r2SCAN meta-GGA gives a self-trapped electron in SnB4O7 (Pmn21) a level position below the CBM of 1.71 eV, a structural distortion energy ΔE_dist of 1.71 eV and a hopping energy barrier E_hop of 0.00 eV.